Calculations on Ti$_{13}$Zr$_3$ in #38 with r²SCAN yield a Bader volume averaged over Zr sites of 22.5 Å^3 and a Bader volume averaged over Ti sites of 17.5 Å^3.

With r²SCAN, we obtain for CaCuAgGa2 in I-4m2 a Bader volume averaged over Ca sites of 14.5 Å^3, a Bader volume averaged over Cu sites of 17.8 Å^3, a Bader volume averaged over Ag sites of 22.2 Å^3 and a Bader volume averaged over Ga sites of 20.4 Å^3.

Calculations on GaIr$_3$Hf$_3$Ge$_2$ in #189 with r²SCAN yield a Bader volume averaged over Hf sites of 13.3 Å^3, a Bader volume averaged over Ir sites of 20.8 Å^3, a Bader volume averaged over Ga sites of 11.9 Å^3 and a Bader volume averaged over Ge sites of 16.5 Å^3.

Calculations on InCu$_3$BaS$_4$ in #40 with r²SCAN yield a Bader volume averaged over Ba sites of 25.4 Å^3, a Bader volume averaged over Cu sites of 14.2 Å^3, a Bader volume averaged over In sites of 18.6 Å^3 and a Bader volume averaged over S sites of 25.7 Å^3.

Calculations on Sn$_3$V$_{12}$Sb in #47 with r²SCAN yield a Bader volume averaged over V sites of 13.0 Å^3, a Bader volume averaged over Sn sites of 22.7 Å^3 and a Bader volume averaged over Sb sites of 23.2 Å^3.

Calculations on C$_{16}$H$_{12}$F$_6$N$_2$O$_2$Pd in #2 with r²SCAN+rVV10 yield a Bader volume averaged over N sites of 11.9 Å^3, a Bader volume averaged over H sites of 6.4 Å^3, a Bader volume averaged over Pd sites of 18.1 Å^3, a Bader volume averaged over C sites of 8.8 Å^3, a Bader volume averaged over O sites of 14.3 Å^3 and a Bader volume averaged over F sites of 15.2 Å^3.

With r²SCAN, we obtain for Ga$_4$ZnPt$_3$Ba$_2$ in #115 a Bader volume averaged over Ba sites of 24.4 Å^3, a Bader volume averaged over Pt sites of 26.7 Å^3, a Bader volume averaged over Zn sites of 17.5 Å^3 and a Bader volume averaged over Ga sites of 16.5 Å^3.

Calculations on MoW$_2$Se$_4$S$_2$ in #156 with r²SCAN+rVV10 yield a Bader volume averaged over W sites of 14.0 Å^3, a Bader volume averaged over Mo sites of 12.8 Å^3, a Bader volume averaged over Se sites of 24.1 Å^3 and a Bader volume averaged over S sites of 23.1 Å^3.